Q: What does r²SCAN give for wurtzite-derived beryllium silicon nitride (ε_biax = -0.8% in the (001) plane)?
A: The longest distance from Be to its first shell of neighbours is 1.775 Å and the strain normal to the (001) plane is 0.231 %.